Computed values

LiB₁₃C₂ (Imma), C vacancy by r²SCAN with HSE06 band edges -> no-phonon line energy for hole trapping by the defect in charge state -2 1.98 eV, Franck-Condon shift dFC for capture of a hole by a center of charge -2 0.59 eV, average vibrational quantum for hole capture by a center of charge -2 81 meV, S (Huang–Rhys, lower bound) for h⁺ capture at q = -2 7.3, vertical emission energy for radiative hole capture by the -2 state 1.39 eV
BaTi₄O₉ (Pmmn), Nb substituting for Ti, 4e site (0.25, 0.54, 0.69) by HSE06 hybrid DFT -> no-phonon line energy for hole trapping by the defect in charge state 0 4.01 eV, Franck-Condon shift dFC for capture of a hole by a center of charge 0 0.85 eV, average vibrational quantum for hole capture by a center of charge 0 95 meV, S (Huang–Rhys, lower bound) for h⁺ capture at q = 0 9.0, classical activation barrier to radiationless hole capture at a centre of charge 0 2.91 eV, vertical emission energy for radiative hole capture by the 0 state 3.15 eV
LuBi(BO₃)₂ (R3̄), Sn substituting for Bi by r²SCAN with HSE06 band edges -> zero-phonon line for electron capture in charge state 0 2.79 eV, structural relaxation energy after a defect of charge 0 captures an electron 1.44 eV, average vibrational quantum for electron capture by a centre of charge 0 66 meV, Huang–Rhys factor (lower bound) for electron capture in the 0 charge state 22.0, classical energy barrier to non-radiative electron capture by the defect in charge state 0 0.32 eV, emission peak energy for radiative electron capture in charge state 0 1.35 eV
double perovskite NaCa₂IO₆, native O interstitial by r²SCAN with HSE06 band edges -> zero-phonon line for electron capture in charge state +1 3.49 eV, structural relaxation energy after a defect of charge +1 captures an electron 1.08 eV, average vibrational quantum for electron capture by a centre of charge +1 66 meV, Huang–Rhys factor (lower bound) for electron capture in the +1 charge state 16.3, classical energy barrier to non-radiative electron capture by the defect in charge state +1 1.35 eV, emission peak energy for radiative electron capture in charge state +1 2.41 eV
ZrNBr (R-3m), interstitial Br by r²SCAN+rVV10 with HSE06 band edges -> no-phonon line energy for hole trapping by the defect in charge state -1 1.47 eV, Franck-Condon shift dFC for capture of a hole by a center of charge -1 0.38 eV, average vibrational quantum for hole capture by a center of charge -1 21 meV, S (Huang–Rhys, lower bound) for h⁺ capture at q = -1 17.8, classical activation barrier to radiationless hole capture at a centre of charge -1 0.78 eV, vertical emission energy for radiative hole capture by the -1 state 1.09 eV
chalcopyrite BeSnAs2 (I-42d), Sn vacancy by r²SCAN with HSE06 band edges -> no-phonon line energy for hole trapping by the defect in charge state -3 1.10 eV, Franck-Condon shift dFC for capture of a hole by a center of charge -3 0.08 eV, vertical emission energy for radiative hole capture by the -3 state 1.02 eV, full width at half maximum of the emission band at 300 K for hole capture at charge -3 0.15 eV
defect-spinel Al₂S₃, N substituting for S, site multiplicity 16, Wyckoff letter h, frac. coords 0 0.01 0.75 by r²SCAN with HSE06 band edges (remark: further charges may be stable) -> zero-phonon line for electron capture in charge state 0 1.85 eV, structural relaxation energy after a defect of charge 0 captures an electron 0.93 eV, average vibrational quantum for electron capture by a centre of charge 0 41 meV, Huang–Rhys factor (lower bound) for electron capture in the 0 charge state 22.7, classical energy barrier to non-radiative electron capture by the defect in charge state 0 0.23 eV, emission peak energy for radiative electron capture in charge state 0 0.92 eV
CoAsS (Pmn2₁), Co vacancy by r²SCAN with HSE06 band edges (remark: further charges may be stable) -> no-phonon line energy for hole trapping by the defect in charge state -2 0.41 eV, Franck-Condon shift dFC for capture of a hole by a center of charge -2 0.07 eV, vertical emission energy for radiative hole capture by the -2 state 0.34 eV, full width at half maximum of the emission band at 300 K for hole capture at charge -2 0.15 eV